Simulation summary

| compound | symmetry | theory | result |
|---|---|---|---|
| SrPdSn | P$\bar{6}$2m | r²SCAN | volume of the unit cell (Z = 3) 220.6 Å³ |
| TiV$_2$C$_2$ | R$\bar{3}$m | optB86b-vdW | conventional cell volume (hexagonal axes, Z = 3) 158.1 Å³; volume per atom 10.54 Å³ |
| NbWPt$_2$ | Pmmm | r²SCAN | volume of the unit cell (4 atoms) 62.80 Å³; volume per atom 15.70 Å³ |
| In4P2AsSb | Cm | GFN1-xTB (tight binding) | cell volume 457.8 Å³; number of atoms in the cell 16 |
| Lu$_2$NiSi | Amm2 | PBE | unit-cell volume (8 atoms) 159.0 Å³ |
| Tl$_2$CuAuI$_6$ | I4/mmm | HSE06 | conventional cell volume 783.4 Å³; number of formula units Z 2 |
| Ba$_2$CuAu | P6$_3$/mmc | PBEsol | unit cell volume (8 atoms) 288.4 Å³ |
| NaGa$_3$Te$_5$ | P2$_1$3 | r²SCAN+rVV10 | cell volume 1080 Å³; number of atoms in the cell 36 |
| MnCoB | P-62m | PBE | conventional cell volume 83.88 Å³; number of formula units Z 3 |
| Ti$_2$AlN MAX phase | - | MACE-MPA-0 (machine-learned potential) | cell volume V (Z = 2) 105.5 Å³ |
| Mg$_{32}$MoPt$_{16}$Sn$_{15}$ | P1 | r²SCAN | volume of the conventional unit cell (64 atoms) 1237 Å³ |
| FeCoB$_2$ | Pmn2$_1$ | SevenNet-l3i5 (machine-learned potential) | cell volume V (8 atoms) 63.16 Å³; volume per atom 7.895 Å³ |